First-principles data

LaSmSiO₅ in C2/c | DFT-r2SCAN | volume: 15 Å^3/atom
ScHfPd₃ in C2/m | DFT-r2SCAN | volume: 17 Å^3/atom